First-principles data

BeCdZn2S4 [I-42m] by HSE -> volume of the unit cell 311.8 Å³, number of atoms in the cell 16
SiSe2 [P63/mmc] by r2SCAN+D3(BJ) (remark: doubtful: it relaxed to a cell whose proportions differ from the given one's by over 8%) -> unit cell volume (Z = 2) 126.6 Å³
Sr3Al3N5 [P-1] by r²SCAN -> cell volume (Z = 2) 321.9 Å³
CoSeS [#31] by r²SCAN -> unit cell volume (6 atoms) 95.28 Å³
TiWTaC3 [#44] by GGA-PBEsol -> unit cell volume (Z = 2) 123.9 Å³
AgZn2GaSe2S2 [#8] by r2SCAN+rVV10 -> volume of the conventional unit cell (16 atoms) 350.7 Å³, volume per atom 21.92 Å³
HoTi2Ga4 [#139] by r²SCAN -> cell volume V (14 atoms) 245.4 Å³
TaMo2CrN4 [#156] by r²SCAN (remark: doubtful) -> unit cell volume 78.43 Å³, number of atoms in the cell 8
AgBiSF2 [#63] by GGA-PBEsol -> volume of the conventional unit cell 387.4 Å³, number of atoms in the cell 20
Ti2PdSi2 [P4/mbm] by r²SCAN -> volume of the unit cell 147.1 Å³, number of formula units Z 2
Sr2TiZrO6 [P4/mmm] by GGA-PBEsol -> cell volume V 129.3 Å³, number of formula units Z 1
Ca3AgGa3Sn2 [#189] by r²SCAN -> volume of the conventional unit cell (9 atoms) 211.3 Å³, volume per atom 23.48 Å³
TlBiSSe [#12] by GGA-PBE -> conventional cell volume (Z = 4) 467.5 Å³
wurtzite ZnS by GGA-PBEsol -> cell volume 77.07 Å³, number of formula units Z 2, volume per atom 19.27 Å³
Li3Ag5Si4P8 [#3] by r²SCAN -> unit-cell volume 362.2 Å³, number of formula units Z 1
CaPb3Te4 [#221] by r2SCAN+rVV10 -> cell volume V 270.2 Å³, number of atoms in the cell 8, volume per atom 33.77 Å³
CaLa3Pd12 [#123] by r²SCAN -> cell volume V 291.2 Å³, number of formula units Z 1
orthorhombic YCrO3 by GGA-PBE -> unit cell volume 221.6 Å³, number of formula units Z 4, volume per atom 11.08 Å³
Nb3MoO6 [#146] by PET-OMat-S (machine-learned potential) -> unit-cell volume (hexagonal axes) 356.0 Å³, number of atoms in the cell 30
Mg2Pd2Ga [#71] by BEEF-vdW -> conventional cell volume (Z = 2) 181.2 Å³
InF4 [#12] by r2SCAN+rVV10 -> cell volume V 312.4 Å³, number of atoms in the cell 20
RaBaF4 [R-3m] by r²SCAN -> conventional cell volume (hexagonal axes, Z = 3) 374.4 Å³
Ca2SnO4 [#55] by PET-MAD-S 1.6 (machine-learned potential) -> volume of the conventional unit cell (Z = 2) 182.4 Å³
MoSnO4 [#198] by GAM -> unit-cell volume (Z = 4) 445.6 Å³
Nb2CN [#123] by GGA-PBE -> volume of the unit cell (4 atoms) 44.51 Å³
Ta2WRu [#216] by r²SCAN -> volume of the unit cell (16 atoms) 259.5 Å³
HfNiPb [F-43m] by PET-OMat-S (machine-learned potential) -> cell volume (12 atoms) 238.5 Å³
Ba2La6Ni8Sn15Sb [Pmm2] by r²SCAN -> cell volume (Z = 1) 773.4 Å³
TiMoGe4 [P6222] by r²SCAN -> conventional cell volume 276.3 Å³, number of formula units Z 3, volume per atom 15.35 Å³
Pt2B [#58] by HSE -> conventional cell volume 77.71 Å³, number of atoms in the cell 6
full-Heusler Fe2NbGa by r²SCAN -> conventional cell volume 216.5 Å³, number of atoms in the cell 16
hexagonal Mn5Si3 [P63/mcm] by AM05 -> unit cell volume 174.7 Å³, number of atoms in the cell 16